Calculated properties

With optB88-vdW, we obtain for a substitutional Sb impurity at the Sn site (site 1 of 4) in Si3GeSn2 (P3m1) (1 in 12) an average DOS within approximately ±0.4 eV of the Fermi level of 0.217 states/eV per atom.